Within r2SCAN+rVV10, Ca$_{2}$AgGaTe$_{4}$ [No. 121] is found to have a unit-cell volume of 586.1 Å³ and a number of formula units Z of 2. Ca$_{2}$SnSb$_{2}$ [No. 71] was studied in MACE-MPA-0 (machine-learned potential), where its unit-cell volume equals 296.0 Å³ and its number of formula units Z equals 2. TiAuZn$_{2}$ [No. 123] was studied in DFT (PBEsol), where its unit-cell volume equals 60.97 Å³ and its number of formula units Z equals 1. TaV$_{2}$In [No. 63] was studied in DFT (r2SCAN), where its unit-cell volume (16 atoms) equals 271.2 Å³ and its volume per atom equals 16.95 Å³. Within r2SCAN+rVV10, W$_{9}$Se$_{13}$S$_{17}$ [No. 1] is found to have a unit-cell volume (Z = 1) of 884.9 Å³. Within DFT (PBEsol), RuIr [No. 123] is found to have a unit-cell volume of 27.38 Å³ and a number of atoms in the cell of 2. Within PBE+U, MgMn4O9 [P4/n] is found to have a unit-cell volume of 283.1 Å³, a number of atoms in the cell of 28 and a volume per atom of 10.11 Å³. KTcO$_{3}$ [No. 221] was studied in DFT (r2SCAN), where its unit-cell volume equals 58.65 Å³ and its number of atoms in the cell equals 5. Within hybrid DFT (HSE06), Ra$_{2}$Sr$_{2}$Ta$_{3}$NbO$_{14}$ [No. 25] is found to have a unit-cell volume of 649.4 Å³, a number of formula units Z of 2 and a volume per atom of 14.76 Å³. Cd$_{3}$Zn$_{3}$S$_{2}$Te$_{4}$ [No. 156] was studied in Stillinger-Weber (force field), where its unit-cell volume equals 333.5 Å³, its number of formula units Z equals 1 and its volume per atom equals 27.79 Å³. HfNbS4 [P2/m] was studied in rev-vdW-DF2, where its unit-cell volume (6 atoms) equals 122.6 Å³ and its volume per atom equals 20.43 Å³. Li$_{4}$PtPdF$_{12}$ [No. 166] was studied in PET-MAD-S 1.6 (machine-learned potential), where its unit-cell volume (hexagonal axes) equals 705.8 Å³ and its number of formula units Z equals 3.